Simulation summary

Crystal	Space group	System	Functional	Remark	Result
K3ScNp2O9	P-3m1, #164	-	HSE	-	computed direct band gap 3.59 eV
CeS2	P4/nmm, #129	(100)-oriented surface, 16.0 Å thick layer	BEEF-vdW	doubtful: it includes the strain energy of another functional's geometry	γ_surf 0.32 J m⁻²